Crystal, Space group, Case, Functional, Remark, Result
Ba2SrSnS4, Imma, electrons, HSE06 with spin–orbit coupling, -, Seebeck coefficient α for a doping density of 1e+18/cm³ at 600 K -536 uV/K; Seebeck coefficient α for a doping density of 1e+19/cm³ at 600 K -344 uV/K; Seebeck coefficient α for a doping density of 1e+20/cm³ at 600 K -187 uV/K; Seebeck coefficient α for a doping density of 1e+21/cm³ at 600 K -79 uV/K
rhombohedral Bi(0001)/zinc-blende BeTe(110) stack, -, -, r2SCAN+rVV10, this method failed a lab check: work of separation, ideal work of separation (W_sep) 0.27 J m⁻²
MnCo2Pt, P-6m2, -, r²SCAN, -, net magnetic moment μ 1.90 Bohr magnetons per atom
C12H32Se2Si4, P-1, -, r2SCAN+rVV10 shifted to the HSE06 gap, -, "E_onset (direct absorption, α = 1/μm) 4.84 eV; theoretical onset energy in excess of the band gap Eg 0.32 eV; E_onset (direct absorption, α = 10/μm) 6.56 eV; linear absorption coefficient (direct transitions, 589 nm) 0.00 per μm; ideal solar cell efficiency for a 0.5 μm thick absorber with direct absorption only 0.0 %"
PdSi4O9N2, P-1, -, the Bethe-Salpeter equation for an X-ray absorption spectrum (on r2SCAN's bands), -, BSE absorption cross-section at the first N K-edge peak 11.91 Mb
BaMgS2, Pmmn, temperature: 600 K, r2SCAN+rVV10, -, phonon thermal conductivity in the a direction inside one 100 nm grain 1.4 W/m-K; κL along b in a single 100 nm grain 2.1 W/m-K; lattice thermal conductivity along the c axis within a single 100 nm grain 0.86 W/m-K
ThTcAsN, P4/nmm, -, r²SCAN, -, resistivity–mean free path product along the worst axis 943 ×10⁻¹⁶ Ω m²; transport spin polarization Pt -6 %
Cs2PoI6, I4/m, +1.5% biaxial strain parallel to (001), BLYP+D3, doubtful, strain energy 1.635 meV per atom; mean biaxial stress (tension positive) 0.333 GPa
KY2PS2, P-3m1, -, r²SCAN, -, cell volume per atom 24.9 A^3/atom
La2Co, C2/m, -, r2SCAN+rVV10, -, absorptive part ε2 of the interband dielectric function averaged from 800 to 2500 nm 41
ZrOTe, P4/nmm, -, r2SCAN+rVV10, -, max. AOFM for longitudinal acoustic waves 1137.69 10⁻¹⁵ s³/kg; maximum n⁷p²/(ρv) for Brillouin scattering 3750 10⁻⁹ m² s/kg; pressure coefficient of the mean refractive index 66.37 10⁻³ per GPa; maximum stress-optic coefficient 92.49 per TPa
BaMg2Si2O7, C2/c, -, r²SCAN, -, mean Bader charge on barium atoms 1.68 e; mean Bader charge on magnesium atoms 1.76 e; mean Bader charge on silicon atoms 3.31 e; mean Bader charge on oxygen atoms -1.69 e